First-principles data

Ba2 S4 Ti1 in No. 11, interstitial hydrogen atom by r²SCAN+rVV10 with HSE06 band edges => ZPL for capture of a valence-band hole (initial charge state -1) 1.69 eV, structural relaxation energy after a defect of charge -1 captures a hole 0.74 eV, E_em (radiative h⁺ capture, initial charge -1) 0.94 eV, emission bandwidth at 300 K for hole capture by a center of charge -1 0.48 eV
cubic scandium(III) oxide in No. 206, zirconium substitutional on scandium, 8a site at (0, 0, 0) by DFT-HSE06 => ZPL for capture of a valence-band hole (initial charge state 0) 5.09 eV, structural relaxation energy after a defect of charge 0 captures a hole 1.09 eV, average phonon energy for hole capture in charge state 0 64 meV, lower bound to the Huang-Rhys S factor for hole capture at a centre in charge state 0 16.9, ΔE_b (classical, nonradiative hole capture, q = 0) 3.68 eV, E_em (radiative h⁺ capture, initial charge 0) 4.00 eV
corundum-type Mg4Ta2O9 in No. 165, magnesium interstitial by r²SCAN with HSE06 band edges (remark: further charges may be stable) => ZPL for capture of a valence-band hole (initial charge state +1) 5.00 eV, average phonon energy for hole capture in charge state +1 71 meV, E_em (radiative h⁺ capture, initial charge +1) 3.68 eV
SrB2O4 (strontium metaborate) in No. 60, beryllium substitutional on boron by r²SCAN with HSE06 band edges => no-phonon line energy for electron trapping by the defect in charge state 0 5.07 eV, lattice reorganization energy λ (e⁻ capture, initial q = 0) 1.43 eV, avg. phonon energy (e⁻ capture at q = 0) 75 meV, Huang–Rhys factor S (lower bound, electron capture, q = 0) 19.0, classical electron capture barrier ΔE_b (initial charge 0) 2.31 eV, free-to-bound emission peak (radiative electron capture, initial q = 0) 3.64 eV
B1 Cu1 Se2 in No. 33, promethium substitutional on copper by r²SCAN with HSE06 band edges => no-phonon line energy for electron trapping by the defect in charge state +2 1.44 eV, lattice reorganization energy λ (e⁻ capture, initial q = +2) 0.42 eV, avg. phonon energy (e⁻ capture at q = +2) 13 meV, Huang–Rhys factor S (lower bound, electron capture, q = +2) 31.5, classical electron capture barrier ΔE_b (initial charge +2) 0.61 eV, free-to-bound emission peak (radiative electron capture, initial q = +2) 1.02 eV
wurtzite-stannite Cu2HgSiSe4, antisite silicon on the copper sublattice by r²SCAN with HSE06 band edges (remark: further charges may be stable) => ZPL for capture of a valence-band hole (initial charge state +2) 0.63 eV, structural relaxation energy after a defect of charge +2 captures a hole 0.47 eV, average phonon energy for hole capture in charge state +2 20 meV, lower bound to the Huang-Rhys S factor for hole capture at a centre in charge state +2 23.7, ΔE_b (classical, nonradiative hole capture, q = +2) 0.01 eV
Ge2 Hf1 O6 in No. 15, manganese substitutional on hafnium by r²SCAN with HSE06 band edges (remark: further charges may be stable) => ZPL for capture of a valence-band hole (initial charge state -1) 2.99 eV, structural relaxation energy after a defect of charge -1 captures a hole 1.12 eV, average phonon energy for hole capture in charge state -1 66 meV, lower bound to the Huang-Rhys S factor for hole capture at a centre in charge state -1 16.9, ΔE_b (classical, nonradiative hole capture, q = -1) 0.79 eV, E_em (radiative h⁺ capture, initial charge -1) 1.88 eV
AlN (aluminium nitride), yttrium substitutional on aluminum by r²SCAN with HSE06 band edges => no-phonon line energy for electron trapping by the defect in charge state +1 5.11 eV, lattice reorganization energy λ (e⁻ capture, initial q = +1) 0.66 eV, avg. phonon energy (e⁻ capture at q = +1) 73 meV, Huang–Rhys factor S (lower bound, electron capture, q = +1) 9.1, classical electron capture barrier ΔE_b (initial charge +1) 7.46 eV, free-to-bound emission peak (radiative electron capture, initial q = +1) 4.45 eV